First-principles data

C4Ta2TiW (space group I-4m2); r2SCAN; volume of the unit cell: 170.6 Å³; number of atoms in the cell: 16
ordered Ba0.5Sr0.5Ge2Sb2 (space group P2/m); r2SCAN+rVV10; unit cell volume (10 atoms): 289.6 Å³